DFT results

formula	space group	functional	unit-cell volume [Å³]	number of formula units Z
Pb4SnTe5	I4/mmm	BLYP	757.5	2